| crystal | symmetry | case | method | result | experimental value |
|---|---|---|---|---|---|
| Sn2S3Se | Ima2 | biaxially strained by -1% in the (001) plane | PET-MAD-S 1.6 (machine-learned potential) | mean phonon thermal conductivity κph at a temperature of 300 K 5.353 W/mK; isotropic average of the lattice thermal conductivity tensor at 300 K in the absence of isotopic disorder 5.447 W/mK | - |
| wurtzite cadmium monosulfide | P63mc | uniaxial strain ∥ [0001]: +2% | PET-OMat-S (machine-learned potential) | mean phonon thermal conductivity κph at a temperature of 300 K 15.05 W/mK; in-plane (⊥ c) lattice thermal conductivity at 300 K 14.26 W/mK; lattice thermal conductivity in the c direction at 300 K 16.63 W/mK; isotropic average of the lattice thermal conductivity tensor at 300 K in the absence of isotopic disorder 15.71 W/mK | unstrained CdS (P63mc): thermal conductivity 0.2 W/(cm K) (300 K), thermal conductivity 20 W/(m K) (along c, 300 K); unstrained CdS (greenockite, P63mc): thermal conductivity 14 W/(m K) (in the basal plane) |
| HfSnO4 | Cmmm | - | PET-OMAD-S (machine-learned potential) | mean phonon thermal conductivity κph at a temperature of 300 K 26.82 W/mK; isotropic average of the lattice thermal conductivity tensor at 300 K in the absence of isotopic disorder 27.30 W/mK | - |
| GaAl3P2As2 | Pmm2 | at a pressure of 1.5 GPa | PET-MAD-S 1.6 (machine-learned potential) | mean phonon thermal conductivity κph at a temperature of 300 K 39.15 W/mK; isotropic average of the lattice thermal conductivity tensor at 300 K in the absence of isotopic disorder 39.59 W/mK | - |
| cubic spinel zinc gallium oxide | - | at a pressure of 6 GPa | PET-MAD-S 1.6 (machine-learned potential) | mean phonon thermal conductivity κph at a temperature of 300 K 25.85 W/mK; isotropic average of the lattice thermal conductivity tensor at 300 K in the absence of isotopic disorder 26.38 W/mK | ZnGa2O4 (spinel, Fd-3m) at ambient pressure: thermal conductivity 22.1 W/(m K) (single crystal, 298 K) |
| SiGe | Cm | - | PET-MAD-S 1.6 (machine-learned potential) | mean phonon thermal conductivity κph at a temperature of 300 K 43.90 W/mK; isotropic average of the lattice thermal conductivity tensor at 300 K in the absence of isotopic disorder 49.63 W/mK | - |